Calculated properties

r2SCAN gives Ba₁₂SrAu₇ [R3̄] a DOS at the Fermi level of 0.75 per eV per atom.
r2SCAN gives Ba2Mg6Si3 [P-62m] a DOS at the Fermi level of 0.39 per eV per atom.
r2SCAN predicts that Ti₄AlCO₂ [P6₃/mmc] has a DOS at the Fermi level of 0.54 per eV per atom.
r2SCAN predicts that Zn₁₁AlSn [C2/m] has a DOS at the Fermi level of 0.27 per eV per atom.
r2SCAN predicts that Ca2Ni3B6 [Cmmm] has a DOS at the Fermi level of 0.26 per eV per atom.
r2SCAN predicts that TaV6Ru5 [Immm] has a DOS at the Fermi level of 0.92 per eV per atom.
r2SCAN predicts that Ba₂Au₂Al₆Ge₃ [I4mm] has a DOS at the Fermi level of 0.22 per eV per atom.
r2SCAN gives Zr₃Ni₂PtAl₃ [P6̄2m] a DOS at the Fermi level of 0.77 per eV per atom.
r2SCAN predicts that Au3Ga [Imm2] has a DOS at the Fermi level of 0.30 per eV per atom.
r2SCAN predicts that CoPd2Pt8 [C2/m] has a DOS at the Fermi level of 1.22 per eV per atom.
r2SCAN predicts that TiW [P2₁/m] has a DOS at the Fermi level of 1.06 per eV per atom.
r2SCAN predicts that La2Mn2C2N [C2/m] has a DOS at the Fermi level of 0.39 per eV per atom.
r2SCAN gives LaY₂Rh₉ [R3̄m] a DOS at the Fermi level of 0.91 per eV per atom.
r2SCAN predicts that NdB₄ [P4/mbm] has a DOS at the Fermi level of 0.091 per eV per atom.
r2SCAN gives La₂TiIr₄Si₃ [P4̄m2] a DOS at the Fermi level of 0.47 per eV per atom.
r2SCAN predicts that LaCuAgSi₂ [I4̄m2] has a DOS at the Fermi level of 0.27 per eV per atom.
r²SCAN+rVV10 predicts that Y₃ZrSb₅ [P6₃/mcm] has a DOS at the Fermi level of 0.39 per eV per atom.
r2SCAN predicts that RhIrGa₄ [I4₁/amd] has a DOS at the Fermi level of 0.46 per eV per atom.
r²SCAN+rVV10 predicts that La₄BiSe₃ [I4/mmm] has a DOS at the Fermi level of 0.56 per eV per atom.
r2SCAN predicts that Sc2Mg2InGa [P-6m2] has a DOS at the Fermi level of 0.62 per eV per atom.
r²SCAN+rVV10 gives La₆AuTe₂ [P6̄2m] a DOS at the Fermi level of 0.84 per eV per atom.
r2SCAN gives perovskite SrRhO₃ [Pnma] a DOS at the Fermi level of 0.41 per eV per atom.
r2SCAN predicts that LaRh₂In₅ [Immm] has a DOS at the Fermi level of 0.45 per eV per atom.
r²SCAN+U predicts that Pu₇SeBr₁₂ [R3̄] has a DOS at the Fermi level of 0.23 per eV per atom.